r²SCAN, quasi-harmonic to first order, at constant pressure, with the electrons' part, if any run on orthorhombic ZrInSn (Cmcm) finished: r2SCAN-calculated heat capacity Cp at 300 K = 75.0 J/(mol K)